First-principles data

With GGA-PBE, we obtain for CsCl-type LuAg a unit-cell volume (Z = 1) of 45.20 Å³ and a volume per atom of 22.60 Å³. With MS2, we obtain for SnSiO₄ (No. 186) a unit-cell volume of 267.9 Å³, a number of formula units Z of 2 and a volume per atom of 22.32 Å³.